DFT results

r²SCAN gives Fe4 Ni1 Pd2 Pt2 [C2/m] a total magnetic moment of 14.8 μB per formula unit.
PBE+U gives Eu3 Ge2 Pd4 Si2 [Immm] (remark: another spin order may be lower) a net moment of 21.44 μB/formula unit.
r²SCAN+rVV10 gives Al1 S3 Ti1 [P1̄] (remark: the magnetic order is undecided) a total spin moment of 0.00 μB per formula unit.
r²SCAN predicts that Ca1 Ge2 La2 Pt1 [P2₁/m] has a total spin moment of 0.00 μB per formula unit.
vdW-DF-cx gives CoPtNi2N [P4/mmm] (remark: not the ground state) a M_tot per f.u. of 0.00 μ_B.
HSE06 gives O6 Ra2 Te1 Zn1 [Fm3̄m] a total spin moment of 0.00 μB/formula unit.
r²SCAN0 gives 2H-CuAlO₂ [P6₃/mmc] a magnetic moment per formula unit of 0.00 μB.
r²SCAN gives Ga1 Ni1 Sc2 [Fm3̄m] a total magnetic moment of 0.00 μB/formula unit.
r²SCAN predicts that BaLaFeSnO6 [Pc] (remark: not the ground state) has a net magnetic moment of 5.0 μB/formula unit.
PBEsol predicts that As2 Ga3 In1 O14 Sr3 [P321] has a magnetic moment of 0.00 μB/formula unit.
r²SCAN predicts that Ge1 Li2 Mg1 O4 [Pmn2₁] has a net moment per formula unit of 0.00 μB.
r²SCAN+rVV10 predicts that S3 Sb1 Tl3 [R3m] has a net moment per formula unit of 0.00 μB.
r²SCAN+rVV10 gives Bi1 Ca4 O6 [R3] a magnetic moment per formula unit of 0.00 μB.
TM predicts that Cd4 Mo1 [Im3̄m] (remark: another spin order may be lower) has a net magnetic moment of 2.22 μB per formula unit.
r²SCAN+rVV10 gives Bi2Al4O8(O2) [Pbam] a total magnetic moment of 0.00 μB/formula unit.
r²SCAN predicts that Co1 Fe1 Ni1 [I4mm] has a net magnetic moment of 5.41 μB per formula unit.
rSCAN gives Fe3 Mn2 Ni3 Pt4 [Amm2] (remark: another spin order may be lower) a total magnetic moment per formula unit of 21.18 μB.
vdW-DF3-opt2 predicts that Fe4 La1 Sb12 [Im3̄] has a magnetic moment per formula unit of 0.94 μB.
HSE06 gives Ga1 Te2 Tl1 [C2] a magnetic moment per formula unit of 0.00 μB.
r²SCAN gives Fe2 Ga1 [I4/mcm] a magnetic moment of 5.13 μB per formula unit.
PBEsol predicts that Ir1 P1 Re1 [F4̄3m] has a magnetic moment of 0.00 μB/formula unit.
r²SCAN gives Ca1 Hf1 Se6 Y2 [Cmcm] a net moment of 0.00 μB/formula unit.
r²SCAN+U predicts that Ce1 K2 Mn1 O4 [P2/c] (remark: the magnetic order is undecided) has a magnetic moment per formula unit of 0.00 μB.
r²SCAN gives In1 Mn1 Y1 [Cmcm] a total magnetic moment per formula unit of 0.00 μB.